1. Ge2IrY6 (P-62m, #189): r2SCAN meta-GGA net μ_spin (SOC) 1.66 μB per formula unit
2. Ba5BiGa2 (I4/mcm, #140): r2SCAN meta-GGA net μ_spin (SOC) 2.42 μB per formula unit
3. Ir3PdY4 (P4/mmm, #123): r2SCAN meta-GGA net μ_spin (SOC) 0.43 μB per formula unit
4. K4Np3O12Sc (C2/m, #12): r²SCAN+U net μ_spin (SOC) 1.90 μB per formula unit
5. Co3Ni3Ta2 (Pmmm, #47): r2SCAN meta-GGA net μ_spin (SOC) 0.81 μB per formula unit
6. NbSnTi2 (Ama2, #40): r2SCAN meta-GGA net μ_spin (SOC) 1.62 μB per formula unit
7. GeSb2Ti8 (C2/m, #12): r2SCAN meta-GGA net μ_spin (SOC) 1.01 μB per formula unit
8. Au2OSc4 (I4/mmm, #139): r2SCAN meta-GGA net μ_spin (SOC) 0.00 μB per formula unit